Computed values

MACE-MPA-0 (machine-learned potential) predicts that Ti2NbAl [P4/mmm] (on the lattice of Ti2MoAl) has a bulk elastic modulus of 150 GPa.